Calculated properties

## LiTaO$_3$ (space group P2$_1$3), CB electrons
r2SCAN+SOC results
largest ratio of power factor to scattering time at 300 K: 18 ×10¹⁰ W/(m K² s)
largest ratio of power factor to scattering time at 600 K: 37 ×10¹⁰ W/(m K² s)
largest ratio of power factor to scattering time at 900 K: 47 ×10¹⁰ W/(m K² s)

## Na$_5$P$_3$O$_{10}$ (space group C2/c), CB electrons
HSE06+SOC results
largest ratio of power factor to scattering time at 300 K: 3.0 ×10¹⁰ W/(m K² s)
largest ratio of power factor to scattering time at 600 K: 8.3 ×10¹⁰ W/(m K² s)
largest ratio of power factor to scattering time at 900 K: 14 ×10¹⁰ W/(m K² s)

## AgGaOS (space group P2$_1$/c), CB electrons
HSE06+SOC results
largest ratio of power factor to scattering time at 600 K: 8.9 ×10¹⁰ W/(m K² s)
largest ratio of power factor to scattering time at 900 K: 18 ×10¹⁰ W/(m K² s)

## C$_5$H$_6$BiCl$_4$N (space group Cc), CB electrons
r2SCAN+SOC results
largest ratio of power factor to scattering time at 300 K: 4.7 ×10¹⁰ W/(m K² s)
largest ratio of power factor to scattering time at 600 K: 5.7 ×10¹⁰ W/(m K² s)
largest ratio of power factor to scattering time at 900 K: 5.7 ×10¹⁰ W/(m K² s)

## ordered GaSb$_{0.5}$P$_{0.5}$ (space group I$\bar{4}$2d), CB electrons
r2SCAN+SOC results
largest ratio of power factor to scattering time at 300 K: 20 ×10¹⁰ W/(m K² s)
largest ratio of power factor to scattering time at 600 K: 70 ×10¹⁰ W/(m K² s)
largest ratio of power factor to scattering time at 900 K: 130 ×10¹⁰ W/(m K² s)

## alpha-B (space group R-3m), holes
HSE06+SOC results
maximum power factor per unit relaxation time (PF/τ) for Seebeck magnitudes ≥ 100 μV/K at 300 K: 4.4 ×10¹⁰ W/(m K² s)
maximum power factor per unit relaxation time (PF/τ) for Seebeck magnitudes ≥ 100 μV/K at 600 K: 13 ×10¹⁰ W/(m K² s)
maximum power factor per unit relaxation time (PF/τ) for Seebeck magnitudes ≥ 100 μV/K at 900 K: 29 ×10¹⁰ W/(m K² s)

## CdSnAsP (space group I2$_1$2$_1$2$_1$), CB electrons
HSE06+SOC results
maximum power factor per unit relaxation time (PF/τ) for Seebeck magnitudes ≥ 100 μV/K at 900 K: 4.6 ×10¹⁰ W/(m K² s)

## tetragonal TlInTe$_2$, free holes
r2SCAN+SOC results
remark: The undoped crystal's own electrons and holes change the coefficient by 10 μV/K or more up to 10¹⁸ per cm³ at 600 K and up to 10¹⁹ at 900 K, and the second set's often at heavier doping and lower temperature too. Those values hang on the gap, and on giving electrons and holes the same relaxation time. r2SCAN usually makes a gap too narrow. HSE06 gives these bands a gap of 0.84 eV
largest ratio of power factor to scattering time at 300 K: 3.8 ×10¹⁰ W/(m K² s)
largest ratio of power factor to scattering time at 600 K: 9.9 ×10¹⁰ W/(m K² s)
largest ratio of power factor to scattering time at 900 K: 18 ×10¹⁰ W/(m K² s)

## IO2F (space group P212121), holes
r2SCAN+SOC results
largest ratio of power factor to scattering time at 300 K: 10 ×10¹⁰ W/(m K² s)
largest ratio of power factor to scattering time at 600 K: 21 ×10¹⁰ W/(m K² s)
largest ratio of power factor to scattering time at 900 K: 26 ×10¹⁰ W/(m K² s)

## ZrSi2O6 (space group C2/c), holes
HSE06+SOC results
largest ratio of power factor to scattering time at 300 K: 14 ×10¹⁰ W/(m K² s)
largest ratio of power factor to scattering time at 600 K: 23 ×10¹⁰ W/(m K² s)
largest ratio of power factor to scattering time at 900 K: 25 ×10¹⁰ W/(m K² s)

## PKU-5 (Al4B6O15), electrons
r2SCAN+SOC results
largest ratio of power factor to scattering time at 300 K: 3.2 ×10¹⁰ W/(m K² s)
largest ratio of power factor to scattering time at 600 K: 8.6 ×10¹⁰ W/(m K² s)
largest ratio of power factor to scattering time at 900 K: 15 ×10¹⁰ W/(m K² s)

## Sc$_{11}$Nb$_3$O$_{24}$ (space group P1), CB electrons
r2SCAN+SOC results
remark: The electrons are so heavy that they may hop rather than move in bands, which the calculation assumes
largest ratio of power factor to scattering time at 300 K: 3.0 ×10¹⁰ W/(m K² s)
largest ratio of power factor to scattering time at 600 K: 2.7 ×10¹⁰ W/(m K² s)
largest ratio of power factor to scattering time at 900 K: 2.2 ×10¹⁰ W/(m K² s)

## Ag$_2$BeGeO$_4$ (space group I$\bar{4}$), CB electrons
r2SCAN+SOC results
remark: The undoped crystal's own electrons and holes change the coefficient by 10 μV/K or more up to 10¹⁸ per cm³ at 900 K, and the second set's often at heavier doping and lower temperature too. Those values hang on the gap, and on giving electrons and holes the same relaxation time. r2SCAN usually makes a gap too narrow. HSE06 gives these bands a gap of 2.16 eV
largest ratio of power factor to scattering time at 300 K: 2.4 ×10¹⁰ W/(m K² s)
largest ratio of power factor to scattering time at 600 K: 6.5 ×10¹⁰ W/(m K² s)
largest ratio of power factor to scattering time at 900 K: 12 ×10¹⁰ W/(m K² s)

## ThNiSn (space group F-43m), holes
HSE06+SOC results
maximum power factor per unit relaxation time (PF/τ) for Seebeck magnitudes ≥ 100 μV/K at 300 K: 6.7 ×10¹⁰ W/(m K² s)
maximum power factor per unit relaxation time (PF/τ) for Seebeck magnitudes ≥ 100 μV/K at 600 K: 29 ×10¹⁰ W/(m K² s)

## Ba$_6$Sc$_2$W$_3$O$_{18}$ (space group R$\bar{3}$m), free holes
r2SCAN+SOC results
largest ratio of power factor to scattering time at 300 K: 23 ×10¹⁰ W/(m K² s)
largest ratio of power factor to scattering time at 600 K: 34 ×10¹⁰ W/(m K² s)
largest ratio of power factor to scattering time at 900 K: 37 ×10¹⁰ W/(m K² s)

## Ag2Zn2TeO6 (space group C2/m), electrons
r2SCAN+SOC results
largest ratio of power factor to scattering time at 300 K: 2.8 ×10¹⁰ W/(m K² s)
largest ratio of power factor to scattering time at 600 K: 7.8 ×10¹⁰ W/(m K² s)
largest ratio of power factor to scattering time at 900 K: 14 ×10¹⁰ W/(m K² s)

## Sr$_4$Mg$_3$F$_{14}$ (space group P$\bar{6}$2m), CB electrons
r2SCAN+SOC results
largest ratio of power factor to scattering time at 300 K: 3.1 ×10¹⁰ W/(m K² s)
largest ratio of power factor to scattering time at 600 K: 8.5 ×10¹⁰ W/(m K² s)
largest ratio of power factor to scattering time at 900 K: 15 ×10¹⁰ W/(m K² s)

## Ca$_2$Ga$_2$GeO$_7$ (space group P2$_1$), CB electrons
r2SCAN+SOC results
largest ratio of power factor to scattering time at 300 K: 2.6 ×10¹⁰ W/(m K² s)
largest ratio of power factor to scattering time at 600 K: 7.3 ×10¹⁰ W/(m K² s)
largest ratio of power factor to scattering time at 900 K: 13 ×10¹⁰ W/(m K² s)

## Ruddlesden-Popper SrSm$_2$Al$_2$O$_7$, free holes
r2SCAN+SOC results
largest ratio of power factor to scattering time at 300 K: 12 ×10¹⁰ W/(m K² s)
largest ratio of power factor to scattering time at 600 K: 31 ×10¹⁰ W/(m K² s)
largest ratio of power factor to scattering time at 900 K: 45 ×10¹⁰ W/(m K² s)

## LiCa3SbO6 (space group R-3c), holes
HSE06+SOC results
largest ratio of power factor to scattering time at 300 K: 23 ×10¹⁰ W/(m K² s)
largest ratio of power factor to scattering time at 600 K: 33 ×10¹⁰ W/(m K² s)
largest ratio of power factor to scattering time at 900 K: 34 ×10¹⁰ W/(m K² s)

## Ca2Pt3O8 (space group R-3m), holes
r2SCAN+SOC results
remark: The undoped crystal's own electrons and holes change the coefficient by 10 μV/K or more up to 10¹⁸ per cm³ at 900 K, and the second set's often at heavier doping and lower temperature too. Those values hang on the gap, and on giving electrons and holes the same relaxation time. r2SCAN usually makes a gap too narrow. HSE06 gives these bands a gap of 2.98 eV
largest ratio of power factor to scattering time at 300 K: 6.4 ×10¹⁰ W/(m K² s)
largest ratio of power factor to scattering time at 600 K: 11 ×10¹⁰ W/(m K² s)
largest ratio of power factor to scattering time at 900 K: 12 ×10¹⁰ W/(m K² s)

## InTaO4 (space group Cmmm), electrons
HSE06+SOC results
largest ratio of power factor to scattering time at 300 K: 3.8 ×10¹⁰ W/(m K² s)
largest ratio of power factor to scattering time at 600 K: 14 ×10¹⁰ W/(m K² s)
largest ratio of power factor to scattering time at 900 K: 27 ×10¹⁰ W/(m K² s)

## SmIrSi$_3$ (space group I4mm), free holes
DFT-HSE06 results
largest ratio of power factor to scattering time at 300 K: 0.59 ×10¹⁰ W/(m K² s)
largest ratio of power factor to scattering time at 600 K: 1.6 ×10¹⁰ W/(m K² s)
largest ratio of power factor to scattering time at 900 K: 2.2 ×10¹⁰ W/(m K² s)

## Sr$_2$ZnHfS$_5$ (space group Cmc2$_1$), CB electrons
HSE06+SOC results
largest ratio of power factor to scattering time at 300 K: 6.9 ×10¹⁰ W/(m K² s)
largest ratio of power factor to scattering time at 600 K: 15 ×10¹⁰ W/(m K² s)
largest ratio of power factor to scattering time at 900 K: 23 ×10¹⁰ W/(m K² s)